Calculated properties

Formula	Space group	Case	Functional	Remark	Result
ZrSnS2Se2	-	two-dimensional crystal, +1% biaxial strain in its plane	PET-MAD-S 1.6 (machine-learned potential)	-	ΔE vs. the undeformed cell 2.088 meV per atom; mean normal membrane stress (tension positive) 0.802 N/m
Si3C	P-4m2	+3.6% biaxial strain in the (001) plane, other dimensions held	SevenNet-0 (machine-learned potential)	doubtful: it relaxed to a cell whose proportions differ from the given one's by over 8%	ΔE vs. the undeformed cell 24.84 meV per atom; avg. in-plane stress (+ = tension) 7.246 GPa
AlB2N2P	P3m1	+1.5% biaxial strain in the (0001) plane	r2SCAN	-	ΔE vs. the undeformed cell 6.066 meV per atom; avg. in-plane stress (+ = tension) 6.908 GPa
O3-NaRhO2	-	-4.5% biaxial strain in the (0001) plane	PBEsol	-	ΔE vs. the undeformed cell 43.37 meV per atom; avg. in-plane stress (+ = tension) -14.34 GPa
ilmenite-type MgGeO3	R-3	+0.75% uniaxial strain along [11-20]	LDA	-	ΔE vs. the undeformed cell 0.446 meV per atom; uniaxial stress (tension positive) 2.283 GPa
ordered Cd0.75Hg0.25Te	Cm	+1% biaxial strain in the (100) plane	PBEsol	-	ΔE vs. the undeformed cell 1.357 meV per atom; avg. in-plane stress (+ = tension) 0.706 GPa
hexagonal diamond elemental silicon	-	+1.5% uniaxial strain along [11-20]	MS2	-	ΔE vs. the undeformed cell 2.536 meV per atom; uniaxial stress (tension positive) 2.720 GPa
HfSiC2	R3m	+2.4% biaxial strain in the (0001) plane	PBEsol	-	ΔE vs. the undeformed cell 14.82 meV per atom; avg. in-plane stress (+ = tension) 7.353 GPa
zinc-blende boron monophosphide	-	-0.5% uniaxial strain along [110]	PBEsol+D3(BJ)	-	ΔE vs. the undeformed cell 0.384 meV per atom; uniaxial stress (tension positive) -1.992 GPa
rock-salt potassium fluoride	-	+3% biaxial strain in the (001) plane, other dimensions held	PW91	-	ΔE vs. the undeformed cell 7.802 meV per atom; avg. in-plane stress (+ = tension) 1.888 GPa
ordered Ge0.25Si0.75	P3m1	-1% biaxial strain in the (0001) plane	Tersoff (force field)	-	ΔE vs. the undeformed cell 2.717 meV per atom; avg. in-plane stress (+ = tension) -2.134 GPa
B2 cobalt monoaluminide	Pm-3m	+0.75% uniaxial strain along [110]	SevenNet-l3i5 (machine-learned potential)	-	ΔE vs. the undeformed cell 0.479 meV per atom; uniaxial stress (tension positive) 1.755 GPa
ReMoO6	P4/mmm	+2.4% biaxial strain in the (001) plane, other dimensions held	PET-OMat-S (machine-learned potential)	-	ΔE vs. the undeformed cell 27.67 meV per atom; avg. in-plane stress (+ = tension) 12.47 GPa
GaBAs2	P-4m2	-1.2% uniaxial strain along [110]	PET-MAD-S 1.6 (machine-learned potential)	-	ΔE vs. the undeformed cell 1.113 meV per atom; uniaxial stress (tension positive) -1.558 GPa
Au5Sn	R32	+0.8% uniaxial strain along [0001]	MACE-MPA-0 (machine-learned potential)	-	ΔE vs. the undeformed cell 0.108 meV per atom; uniaxial stress (tension positive) 0.222 GPa
monoclinic AlNbO4	C2/m	-2.4% uniaxial strain along [100]	LAK	-	ΔE vs. the undeformed cell 5.516 meV per atom; uniaxial stress (tension positive) -5.813 GPa
ZnHgSSe	Pmm2	+3% biaxial strain in the (001) plane	revPBE	-	ΔE vs. the undeformed cell 7.374 meV per atom; avg. in-plane stress (+ = tension) 1.527 GPa
antifluorite dirubidium telluride	Fm-3m	-2% uniaxial strain along [001]	PET-OMAD-S (machine-learned potential)	-	ΔE vs. the undeformed cell 1.037 meV per atom; uniaxial stress (tension positive) -0.326 GPa
2H-carborundum	-	-2.25% biaxial strain in the (10-10) plane, other dimensions held	PET-OMat-S+D3(BJ) (machine-learned potential)	-	ΔE vs. the undeformed cell 19.32 meV per atom; avg. in-plane stress (+ = tension) -13.99 GPa
rock-salt titanium(IV) carbide	Fm-3m	-1.2% biaxial strain in the (001) plane	GFN1-xTB (tight binding)	-	ΔE vs. the undeformed cell 4.484 meV per atom; avg. in-plane stress (+ = tension) -6.410 GPa
wolfram	Im-3m	-3% biaxial strain in the (001) plane	spline MEAM (force field)	-	ΔE vs. the undeformed cell 55.47 meV per atom; avg. in-plane stress (+ = tension) -18.67 GPa
wurtzite GaN	P63mc	-3% uniaxial strain along [0001], other dimensions held	LDA	-	ΔE vs. the undeformed cell 12.82 meV per atom; uniaxial stress (tension positive) -12.40 GPa
ordered In0.5Ga0.5N	P3m1	+1.5% biaxial strain in the (0001) plane	GFN1-xTB (tight binding)	-	ΔE vs. the undeformed cell 3.150 meV per atom; avg. in-plane stress (+ = tension) 2.287 GPa
elemental sodium	Im-3m	+2.25% shear strain between [110] and [001]	SevenNet-l3i5 (machine-learned potential)	-	ΔE vs. the undeformed cell 0.249 meV per atom; τ 0.097 GPa
BaMg2Sb2	P-3m1	-1.6% biaxial strain in the (0001) plane	PBEsol	-	ΔE vs. the undeformed cell 4.411 meV per atom; avg. in-plane stress (+ = tension) -1.413 GPa
galena (lead monosulfide)	-	+2.4% uniaxial strain along [001]	PBE+SOC	-	ΔE vs. the undeformed cell 5.282 meV per atom; uniaxial stress (tension positive) 2.527 GPa
ordered GaSe0.5S0.5	-	two-dimensional crystal, +1% biaxial strain in its plane	PBE	-	ΔE vs. the undeformed cell 1.281 meV per atom; mean normal membrane stress (tension positive) 0.844 N/m
zinc-blende BeSe	F-43m	+1.5% uniaxial strain along [111], other dimensions held	PBEsol	-	ΔE vs. the undeformed cell 1.872 meV per atom; uniaxial stress (tension positive) 2.443 GPa
zinc-blende InP	F-43m	-1.5% biaxial strain in the (001) plane	GFN1-xTB (tight binding)	-	ΔE vs. the undeformed cell 2.966 meV per atom; avg. in-plane stress (+ = tension) -1.205 GPa
barium lithium fluoride	Pm-3m	+1% uniaxial strain along [001]	PBEsol	-	ΔE vs. the undeformed cell 0.303 meV per atom; uniaxial stress (tension positive) 1.129 GPa
SnSi6Ge7	R3	+1.6% biaxial strain in the (0001) plane, other dimensions held	PBEsol	doubtful	ΔE vs. the undeformed cell 6.541 meV per atom
cubic BaF2	Fm-3m	-3% biaxial strain in the (111) plane, other dimensions held	WC	-	ΔE vs. the undeformed cell 16.82 meV per atom; avg. in-plane stress (+ = tension) -4.897 GPa